LuBi<sub>3</sub>O<sub>6</sub> (space group R-3) | G₀W₀@r²SCAN (with r²SCAN's spin-orbit coupling added) | calculated min. direct gap (G0W0, incl. SOC) 3.72 eV | calculated G₀W₀+SOC gap difference E<sub>g</sub>(direct) − E<sub>g</sub>(fundamental) 0.00 eV
InGaS3 (space group Cmc21) | G₀W₀@r²SCAN (with r²SCAN's spin-orbit coupling added) | calculated min. direct gap (G0W0, incl. SOC) 3.17 eV | calculated G₀W₀+SOC gap difference E<sub>g</sub>(direct) − E<sub>g</sub>(fundamental) 0.15 eV
Ca2Hf7O16 (space group R-3) | G₀W₀@r²SCAN (with r²SCAN's spin-orbit coupling added) | calculated min. direct gap (G0W0, incl. SOC) 6.56 eV | calculated G₀W₀+SOC gap difference E<sub>g</sub>(direct) − E<sub>g</sub>(fundamental) 0.04 eV
wurtzite ZnSe (space group P63mc) | G₀W₀@r²SCAN (with r²SCAN's spin-orbit coupling added) | calculated min. direct gap (G0W0, incl. SOC) 2.66 eV | calculated G₀W₀+SOC gap difference E<sub>g</sub>(direct) − E<sub>g</sub>(fundamental) 0.00 eV
realgar (As4S4) (space group P21/c) | G₀W₀@r²SCAN (with r²SCAN's spin-orbit coupling added) | calculated min. direct gap (G0W0, incl. SOC) 2.91 eV | calculated G₀W₀+SOC gap difference E<sub>g</sub>(direct) − E<sub>g</sub>(fundamental) 0.22 eV
sodium tetratungstate (space group P-1) | G₀W₀@r²SCAN (with r²SCAN's spin-orbit coupling added) | calculated min. direct gap (G0W0, incl. SOC) 4.51 eV | calculated G₀W₀+SOC gap difference E<sub>g</sub>(direct) − E<sub>g</sub>(fundamental) 0.23 eV
TiW<sub>2</sub>O<sub>8</sub> (space group P-3m1) | G₀W₀@r²SCAN (with r²SCAN's spin-orbit coupling added) | calculated min. direct gap (G0W0, incl. SOC) 4.35 eV | calculated G₀W₀+SOC gap difference E<sub>g</sub>(direct) − E<sub>g</sub>(fundamental) 0.04 eV
CaAl2P2 (space group P63/mmc) | G₀W₀@r²SCAN | calculated min. direct gap (G0W0, incl. SOC) 2.72 eV | calculated G₀W₀+SOC gap difference E<sub>g</sub>(direct) − E<sub>g</sub>(fundamental) 1.49 eV
W3TeSe5 (space group Cm) | G₀W₀@r²SCAN (with r²SCAN's spin-orbit coupling added) | calculated min. direct gap (G0W0, incl. SOC) 1.51 eV | calculated G₀W₀+SOC gap difference E<sub>g</sub>(direct) − E<sub>g</sub>(fundamental) 0.28 eV